Simulation summary

| formula | space group | method | reflectivity at 450 nm [%] | reflectivity at 550 nm [%] | reflectivity at 633 nm [%] | reflectivity at 650 nm [%] |
|---|---|---|---|---|---|---|
| orthorhombic ZrTa5 | Cmmm, no. 65 | r2SCAN | 42 | 38 | 62 | 67 |